## MnSn5Se6 [C2/m]
r2SCAN+rVV10 results
principal EFG component Vzz at the Mn site: 2.12 ×10²¹ V/m²
asymmetry parameter η of the Mn EFG tensor: 0.01
absolute value of eQV_zz/h at the manganese nucleus: 16.9 MHz
Mn NQR frequency ν_NQR (highest line): 5.08 MHz

## BaCoTeO6 [C2], temp. 600 K
r2SCAN+U results
median mean free path Λ of thermal energy carriers: 11 nm
median group speed of heat-conducting phonon modes: 2.7 km/s
median phonon scattering time for heat-carrying modes: 4.8 ps

## ScNbO4 (010) deposited on Ge4As2Te7 (0001)
r2SCAN+rVV10 with HSE06 band edges results
VBO (ScNbO4 − Ge4As2Te7): -3.57 eV

## K2ZrAs2 [Ibam]
r2SCAN+rVV10 results
heat of formation: -0.84 eV atom⁻¹

## GeS/PtSe2 vdW heterojunction
HSE06 with r2SCAN's spin-orbit shift results
theoretical band gap Eg of PtSe2: 1.741 eV
theoretical band gap Eg of GeS: 2.380 eV

## BaCe3S6 [P21/m]
HSE06 hybrid DFT results
theoretical Eg: 0.78 eV

## silver(I) arsenate (Ag3AsO4) [R3c]
r2SCAN + SOC results
remark: The undoped crystal's own electrons and holes change the coefficient by 10 μV/K or more up to 10¹⁸ per cm³ at 300 K, up to 10²⁰ at 600 K and up to 10²⁰ at 900 K, and the second set's often at heavier doping and lower temperature too. Those values, of which some even have their sign reversed, hang on the gap, and on giving electrons and holes the same relaxation time. r2SCAN usually makes a gap too narrow. HSE06 gives these bands a gap of 1.40 eV
undoped Seebeck coefficient at 300 K in the density-of-states scattering model: -617 μV K⁻¹
undoped Seebeck coefficient at 600 K in the density-of-states scattering model: -310 μV K⁻¹
undoped Seebeck coefficient at 900 K in the density-of-states scattering model: -214 μV K⁻¹

## orthorhombic Ba2SiO4 [Pnma]
r2SCAN meta-GGA results
strongest infrared line wavenumber: 906 1/cm
intensity of the strongest infrared line: 892 km/mol
total infrared absorption intensity: 4480 km/mol
maximum polar LO phonon wavenumber: 979 1/cm